Computed values

According to DFT-r2SCAN, In₂SnO₅ (Cmcm) has a m*h,∥c of 0.79 m_0, an effective hole mass parallel to a of 4.9 m_0 and a mh* (∥ b) of 6.4 m_0.
At the DFT-r2SCAN level, La₃Y₅O₁₂ (P1) shows a Kurtz–Perry effective second-harmonic generation coefficient dKP of 0.38 pm/V, a largest nonlinear optical coefficient d with fundamental and second harmonic polarised in the same direction of 0.67 pm/V and a Miller coefficient of 0.016 pm/V.